First-principles data

formula & symmetry & theory & remark & result \\
\hline
BiYO₃ & R3c & r2SCAN meta-GGA & - & mean coefficient of linear thermal expansion at 100 K 3.6 ×10⁻⁶ K⁻¹; mean coefficient of linear thermal expansion at 200 K 2.7 ×10⁻⁶ K⁻¹; mean coefficient of linear thermal expansion at room temperature 2.1 ×10⁻⁶ K⁻¹; mean coefficient of linear thermal expansion at 400 K 1.8 ×10⁻⁶ K⁻¹; mean coefficient of linear thermal expansion at 500 K 1.7 ×10⁻⁶ K⁻¹; mean coefficient of linear thermal expansion at 700 K 1.5 ×10⁻⁶ K⁻¹ \\
Fe₂O₂F₅ & Imma & r2SCAN+U & Some of its fitted couplings may be false, so none of these values can be relied on & paramagnetic Curie–Weiss temperature -694 K \\